{"compound": "Zn3BeS4", "space_group": "I-42m", "system": "F on S's site, in the growth that favours it most", "method": "r2SCAN with HSE06 band edges", "defect formation energy ΔHD,q (q = +1, EF = EV) [eV]": -0.06, "defect formation energy ΔHD,q (q = 0, EF = EV) [eV]": 2.74, "defect formation energy ΔHD,q (q = -1, EF = EV) [eV]": 4.92, "defect formation energy ΔHD,q (q = -2, EF = EV) [eV]": 9.14, "defect formation energy ΔHD,q (q = -3, EF = EV) [eV]": 13.05}
{"compound": "Cu2AlBSe4", "space_group": "I-4, tetragonal", "system": "N substitutional on Se, in the growth that favours it most", "method": "r2SCAN with HSE06 band edges", "defect formation energy ΔHD,q (q = 0, EF = EV) [eV]": 3.57, "defect formation energy ΔHD,q (q = -1, EF = EV) [eV]": 3.67}
{"compound": "AgZn2AlTe4", "space_group": "I-42m", "system": "Ag on Zn's site, in the growth that favours it most", "method": "r2SCAN+rVV10 with HSE06 band edges", "defect formation energy ΔHD,q (q = 0, EF = EV) [eV]": 0.74, "defect formation energy ΔHD,q (q = -1, EF = EV) [eV]": 0.91}
{"compound": "rhombohedral BiAlO3", "space_group": "R3c", "system": "Mg on Al's site, in the growth that favours it most", "method": "r2SCAN with HSE06 band edges", "defect formation energy ΔHD,q (q = -1, EF = EV) [eV]": 1.93}